## In2O3-Al2O3 glass (molar ratio 61:39)
r2SCAN+rVV10 results
remark: a learned potential made the glass; this method failed its lab check; its conductivities tend to be low
vibrational thermal conductivity at 100 K in the Allen–Feldman model: 0.409 W/(m·K)
vibrational thermal conductivity at 150 K in the Allen–Feldman model: 0.558 W/(m·K)
vibrational thermal conductivity at 200 K in the Allen–Feldman model: 0.664 W/(m·K)
vibrational thermal conductivity at 250 K in the Allen–Feldman model: 0.740 W/(m·K)
vibrational thermal conductivity at 400 K in the Allen–Feldman model: 0.862 W/(m·K)
vibrational thermal conductivity at 500 K in the Allen–Feldman model: 0.899 W/(m·K)